We ran r2SCAN on Cu1 La2 Pd4 Sb3 (space group No. 115) and found that its Fermi-level DOS including spin-orbit effects is 0.35 per eV per atom. We ran r2SCAN on Ga4 Ir1 Pd1 Y2 (space group No. 38) and found that its mean atoms-in-molecules (AIM) charge on Y is 1.71 e, its mean atoms-in-molecules (AIM) charge on Ir is -1.68 e, its mean atoms-in-molecules (AIM) charge on Pd is -1.21 e and its mean atoms-in-molecules (AIM) charge on Ga is -0.13 e. We ran PBEsol on Ca1 Mg1 Te2 (space group No. 166) and found that its low-frequency dielectric constant is 15.9. We ran r2SCAN on Ca2 P3 Pt7 Ti1 (space group No. 119) and found that its average interband ε₂ between 800 and 2500 nm is 31. When Ba1 Cl18 Nb6 Y1 (space group No. 146) is calculated with r2SCAN, the energy above hull (E_hull) is 17 meV per atom, the E_coh is 4.45 eV per atom and the density is 3.70 g/cc. We ran a photovoltaic cell's simulation (drift-diffusion, with HSE06's gap and AMSET on r²SCAN's bands) on In1 Se1 Te1 (space group No. 14) and found that its PCE under a 520 nm laser is 31.7 %, its fill factor under 520 nm laser illumination is 82 %, its Isc per watt of incident laser power at 520 nm is 419 mA/W and its open-circuit voltage under 520 nm laser illumination is 0.92 V. When lithium metastannate (space group No. 36) is calculated with SevenNet-0+D3(BJ) (machine-learned potential), the bulk modulus B0 is 65 GPa. We ran r²SCAN shifted to the HSE06 gap + SOC on Cl6 Hg1 Ir1 Tl1 (space group No. 149) and found that its calculated absorption edge offset above Eg is 0.50 eV, its direct-transition absorption onset at α = 10 × 10⁴ cm⁻¹ is 3.52 eV, its α at 589 nm (direct transitions only) is 0.00 per μm and its maximum theoretical PV efficiency for a 0.5-micrometer-thick absorber (direct absorption only) is 4.2 %. When La3Pt2CuIn3 (space group P-62m) is calculated with r2SCAN, the shortest Cu–In bond length is 2.76 Å, the shortest Pt–In bond length is 3.03 Å and the shortest La–Pt bond length is 3.10 Å. We ran r2SCAN on the strontium monofluorophosphate (001) surface (space group No. 14) (terminated by O over OF, from the bulk band edges) and found that its surface ionization potential (IP) is 7.56 eV. When p-type conduction in Ba2 O3 Pd1 (space group No. 71) is calculated with r²SCAN + SOC (remark: The undoped crystal's own electrons and holes change the coefficient by 10 μV/K or more up to 10¹⁸ per cm³ at 300 K, up to 10²⁰ at 600 K and up to 10²⁰ at 900 K, and the second set's often at heavier doping and lower temperature too. Those values, of which some even have their sign reversed, hang on the gap, and on giving electrons and holes the same relaxation time. r2SCAN usually makes a gap too narrow. HSE06 gives these bands a gap of 1.70 eV), the Seebeck coefficient at 900 K and a carrier concentration of 1e+18 cm⁻³ is -198 uV/K, the Seebeck coefficient at 900 K and a carrier concentration of 1e+19 cm⁻³ is -186 uV/K, the Seebeck coefficient at 900 K and a carrier concentration of 1e+20 cm⁻³ is -8 uV/K and the Seebeck coefficient at 900 K and a carrier concentration of 1e+21 cm⁻³ is 167 uV/K. We ran PET-OMat-S (machine-learned potential) on InBiO2 (space group P63/mmc) and found that its average volume per atom is 17.4 Å3/atom. When Cu1 Mo2 Rh1 (space group No. 123) is calculated with PET-MAD-S 1.6 (machine-learned potential), the shear modulus (VRH average) is 55.07 GPa, the Young's modulus (Voigt–Reuss–Hill average) is 153.2 GPa, the elastic modulus C11 is 265.0 GPa, the elastic modulus C12 is 253.8 GPa, the elastic modulus C13 is 181.6 GPa and the elastic modulus C33 is 333.4 GPa. When Nb5Ge2As (space group I4/mcm) is calculated with r2SCAN, the magnitude of CQ(As) is 47.1 MHz and the highest zero-field quadrupole resonance frequency of the As nuclei is 23.6 MHz. When W on InGaAs2(110) is calculated with r²SCAN with HSE06 band edges (remark: this method failed a lab check: a barrier's change between two contacts on one III–V crystal; this method failed a lab check: a barrier's change between two nitrides or other such compounds on Si or Ge), the p-SBH is 0.79 eV. When Ba1 O7 Pu2 Rb2 (space group No. 139) is calculated with r²SCAN shifted to the HSE06 gap, the calculated absorption edge offset above Eg is 0.43 eV, the direct-transition absorption onset at α = 10 × 10⁴ cm⁻¹ is 3.45 eV, the α at 589 nm (direct transitions only) is 0.00 per μm and the maximum theoretical PV efficiency for a 0.5-micrometer-thick absorber (direct absorption only) is 5.8 %. We ran MS0 on a Hf-for-W substitution (Hf_W) in Al5 W1 (space group No. 182) (1 in 6) (remark: doubtful: it includes the strain energy of another functional's geometry) and found that its substitution energy E_sub is -0.04 eV. When Ca1 O6 Ru1 Sr2 (space group No. 14) is calculated with r2SCAN, the saturation magnetisation μ_0M_s is 0.17 T and the degree of spin polarisation at the Fermi energy is 100 %. When the (001) surface of Y4InS2 (space group Cmcm) (ending in YIn over Y) is calculated with r²SCAN+rVV10, the work function is 3.48 eV. When C₆H₁₂O₄ (space group No. 13) is calculated with r²SCAN+rVV10, the energy above hull (E_hull) is 382 meV per atom, the E_coh is 4.15 eV per atom and the density is 1.43 g/cc. We ran r2SCAN on Ba2 Ir1 Nb1 O6 (space group No. 225) (at 600 K) and found that its lattice heat conductivity is 4.4 W/m·K, its monoisotopic lattice thermal conductivity is 4.5 W/m·K, its κL at 100 nm grain size is 3.5 W/m·K, its thermal diffusivity due to phonons is 1.5 mm²/s, its volumetric heat capacity at constant volume is 2.91 MJ/(m³ K) and its heat-capacity-weighted anharmonic linewidth (% of frequency) is 3.6. When Al3 Ge1 Pd4 (space group No. 146) is calculated with r2SCAN, the C15 is 0.8 GPa. When Au4 Ti1 Zr1 (space group No. 123) is calculated with r2SCAN, the magnitude of CQ(Ti) is 6.47 MHz and the highest zero-field quadrupole resonance frequency of the Ti nuclei is 1.39 MHz. We ran GAM on the As1 Ga5 N2 P2 (100) surface (space group No. 44) (7.3 Å film) and found that its calculated bandgap energy is 0.49 eV.